At the r2SCAN level, a (001) slab of MnFe2B4 (space group Immm) (outermost layer Fe, subsurface B) shows a surface energy per unit area of 2.08 J/m2.

At the r²SCAN+rVV10 with HSE06 band edges level, P-3m1 MgO2H2(0001) on F-43m SiC(110), fit 3 shows a valence band offset of MgO2H2 with respect to SiC of -1.39 eV and a conduction band offset of MgO2H2 with respect to SiC of 2.93 eV.